Calculated properties

Within HSE06, the (10-14) surface of MnSc2SnO6 (space group R3) (ending in O over 2 O, from the bulk band edges) is found to have a surface electron affinity of 3.04 eV.
orthorhombic Sc2Ag2Al (space group Cmmm, #65) was studied in r2SCAN, where its hyperbolic spectral bandwidth Δ(ħω) equals 0.00 eV and its avg. Im ε_inter for λ from 800 to 2500 nm equals 43.
rhombohedral Bi3ScO6 (space group R-3, #148) was studied in r2SCAN, where its modulus of rigidity equals 36 GPa and its E equals 92 GPa.
Within HSE06, trigonal Li4Se3S (space group P3m1, #156) (+1.8% shear strain between [0001] and [11-20]) is found to have a calculated lowest direct band-gap energy E_dir of 1.334 eV, a strain energy of 0.125 meV/atom and a shearing stress (τ) of 0.150 GPa.
Within r2SCAN, orthorhombic MoCrNiRh (space group Pmmm, #47) is found to have a molybdenum 4d density of states at the Fermi energy per eV per molybdenum atom of 0.56, a chromium 3d density of states at the Fermi energy per eV per chromium atom of 0.80, a nickel 3d density of states at the Fermi energy per eV per nickel atom of 0.52 and a rhodium 4d density of states at the Fermi energy per eV per rhodium atom of 0.57.
Within r2SCAN, orthorhombic YCuSn (space group Pnma, #62) is found to have a maximum ρλ over the transport axes of 57.0 ×10⁻¹⁶ Ω m².
eta-Zr3V3N was studied in r2SCAN, where its maximum atomic magnetic moment μ_max equals 1.74 μ_B, its saturation magnetic polarisation Js equals 0.01 T and its magnitude of the spin polarization at the Fermi level equals 35 %.
Within HSE06 with spin–orbit coupling, holes in the valence band of tetragonal YBi2O4Cl (space group P4/mmm, #123) is found to have a Seebeck coefficient S at T = 300 K and doping concentration 1e+18 cm⁻³ of 560 μV/K, a Seebeck coefficient S at T = 300 K and doping concentration 1e+19 cm⁻³ of 362 μV/K, a Seebeck coefficient S at T = 300 K and doping concentration 1e+20 cm⁻³ of 177 μV/K and a Seebeck coefficient S at T = 300 K and doping concentration 1e+21 cm⁻³ of 59 μV/K.
Within MACE-MPA-0 (machine-learned potential), Ti5Si (space group R32) is found to have a volume per atom of 16.0 A^3/atom.
monoclinic Zn3Ta2O8 (space group C2/c, #15) was studied in r2SCAN (remark: without LO-TO splitting), where its highest optical phonon frequency at Γ equals 823 cm^-1.
orthorhombic TaMnB3 (space group Cmcm, #63) was studied in r2SCAN, where its number of electrons in occupied 5d states per Ta atom equals 4.0, its centroid of the occupied Ta 5d PDOS (EF = 0) equals -5.05 eV, its number of electrons in occupied 3d states per Mn atom equals 5.8, its centroid of the occupied Mn 3d PDOS (EF = 0) equals -2.80 eV, its number of electrons in occupied 2p states per B atom equals 2.6 and its centroid of the occupied B 2p PDOS (EF = 0) equals -6.11 eV.
Within r2SCAN, monoclinic Pd3CuZn5 (space group C2/m, #12) is found to have a modulus of rigidity of 34 GPa and an E of 95 GPa.
29.8Y2O3–47.3HfO2–22.9Al2O3 glass (mol%) was studied in r2SCAN+rVV10 (remark: a learned potential made the glass), where its k_min(300 K) in the Cahill-Pohl model equals 0.99 W/(m·K), its κ_min (Cahill-Pohl, high-T limit) equals 1.1 W/(m·K), its speed of sound (longitudinal) equals 5.31 km/s and its transverse sound speed cT equals 2.82 km/s.
orthorhombic Cm2Se2S (space group Cmcm, #63) was studied in r2SCAN+rVV10, where its Se-site Vzz equals -3.14 ×10²¹ V/m², its asymmetry parameter of the electric field gradient at Se equals 0.24, its S-site Vzz equals -2.03 ×10²¹ V/m², its asymmetry parameter of the electric field gradient at S equals 0.50, its S quadrupolar coupling constant CQ (absolute value) equals 3.41 MHz and its highest pure quadrupole resonance frequency of sulfur equals 1.78 MHz.
monoclinic SrSAt (space group C2/m, #12) was studied in r2SCAN+rVV10, where its S quadrupolar coupling constant CQ (absolute value) equals 44.7 MHz, its highest pure quadrupole resonance frequency of sulfur equals 22.3 MHz, its At-site Vzz equals -8.25 ×10²¹ V/m² and its asymmetry parameter of the electric field gradient at At equals 0.84.
tetragonal ScCo2As2 (space group P4/nmm, #129) was studied in r2SCAN, where its formation energy per atom equals -0.56 eV atom⁻¹.
Within rMS-RPBEl, tetragonal LuZrTi4Co6 (space group I4/mmm, #139) (remark: doubtful: it includes the strain energy of another functional's geometry) is found to have a formation energy per atom of -0.42 eV atom⁻¹.
triclinic C4H6CdClN2O4P (space group P-1, #2) was studied in r2SCAN+rVV10 shifted to the HSE06 gap, where its long-wavelength refractive index equals 1.76, its high-frequency relative permittivity equals 3.09, its index of refraction n for 589 nm light equals 1.79, its long-wavelength Δn equals 0.233, its birefringence at 589 nm equals 0.262 and its Abbe number Vd equals 28.
Within r2SCAN, tetragonal RuIrGa2 (space group P4/mmm, #123) is found to have an absorption cross section per particle volume (C_abs/V) for a small sphere immersed in water, 400 to 700 nm of 15 μm²/μm³ and an absorption cross section per particle volume (C_abs/V) for a small sphere immersed in water, 700 to 1350 nm of 10 μm²/μm³.
A (131) slab of orthorhombic Y2CdPb3 (space group Cmmm, #65) was studied in r2SCAN, where its specific surface energy equals 0.67 J/m².
Within r2SCAN, Ta2V4Ge3C3 (space group C2/c) is found to have a plasma energy of 3.42 eV, a √⟨v_F²⟩ of 3.36 ×10⁵ m/s, a ρ0λ product of 15.9 ×10⁻¹⁶ Ω m², a lowest plasma frequency ωp of 2.88 eV, a Drude plasma energy (maximum over directions) of 3.67 eV and a resistivity–mean free path product along the best axis of 13.9 ×10⁻¹⁶ Ω m².
Within r2SCAN, Hf3GeN2 (space group P63/mmc) is found to have a ħω_p (intraband, unscreened) of 4.46 eV, a smallest principal Drude plasma energy ħω_p of 4.32 eV, a lowest plasmon energy ħω_pl of 19.01 eV, a −Re(ε)/Im(ε) at a wavelength of 633 nm of 0.45, an αs (opaque sample) of 34 % and a daylight transmission at 10 nm thickness of 16 %.
monoclinic MgZr5N6 (space group C2/m, #12) was studied in r2SCAN, where its plasma energy equals 5.56 eV, its √⟨v_F²⟩ equals 7.31 ×10⁵ m/s, its ρ0λ product equals 12.3 ×10⁻¹⁶ Ω m², its lowest plasma frequency ωp equals 4.56 eV, its Drude plasma energy (maximum over directions) equals 6.39 eV and its resistivity–mean free path product along the best axis equals 9.68 ×10⁻¹⁶ Ω m².
Within TM, an yttrium-for-potassium substitution in cubic K2HfTaO6 (space group Fm-3m, #225) (1 in 8) (remark: doubtful: it includes the strain energy of another functional's geometry) is found to have a ΔE_sub of -7.01 eV.